r²SCAN+U run on KMnPO4 (space group P-1) finished: effective electron mass at 25° to the a direction = 0.52 m_e, me* at 14° from [1−1−1] = 0.54 m_e, me* at 19° from [1−11] = 0.56 m_e
DFT (r2SCAN) run on Ba4Fe4O11 (space group I4/mmm) finished: shear modulus G = 59 GPa, tensile modulus = 153 GPa
r²SCAN+rVV10 run on K3Sr2UTe6 (space group C2/m) finished: energy above the ground-state hull = 0.0 meV per atom, cohesive energy Ec = 3.77 eV/atom, crystallographic density Dx = 4.74 g/cm3, formation energy per atom including spin-orbit coupling = -1.471 eV/atom
DFT (r2SCAN) run on La2Pt4AgGa3 (space group P-4m2) finished: Fermi-level density of states = 0.39 per eV per atom
DFT (r2SCAN) run on Ag2Sc2ZrS6 (space group P-31m) finished: VB1–VB2 splitting = 0.00 eV
r²SCAN with spin–orbit coupling run on LaCoPN (space group P4/nmm) finished: spin contribution to the magnetization = 0.11 T
mBEEF run on tetragonal lanthanum fluoride selenide finished: atomic volume = 21 Å³/atom
r²SCAN shifted to the HSE06 gap run on K3Y(PO4)2 (space group P-3m1) finished: long-wavelength index of refraction = 1.61, high-frequency relative permittivity = 2.58, real part of the complex refractive index at 589 nm = 1.62, zero-frequency electronic birefringence Δn(0) = 0.004, optical birefringence at 589 nm = 0.004, Vd = 66
r²SCAN+rVV10 run on BaSeS2 (space group C2/c) finished: VB1–VB2 splitting = 0.65 eV
DFT (r2SCAN) run on LuIr7 (space group Fm-3m) finished: spectral width of the hyperbolic region = 0.00 eV, chroma in the L*a*b* color space = 1, L* = 88, a* = 0.00, b* = 1, smallest principal plasma frequency ħω_p = 7.32 eV
DFT (r2SCAN) run on KBa3TaO6 (space group R-3c) finished: magnitude of e²qQ/h at the Ba site = 96.1 MHz, highest-frequency Ba NQR line = 48.1 MHz, tantalum electric field gradient (Vzz) = 3.39 ×10²¹ V/m², Ta quadrupolar asymmetry parameter ηQ = 0.00, magnitude of e²qQ/h at the Ta site = 260 MHz, highest-frequency Ta NQR line = 55.7 MHz
DFT (r2SCAN) run on beryllium aluminum oxide(1 1 1) surface (space group Pnma) finished: surface energy σ = 2.0 J m⁻²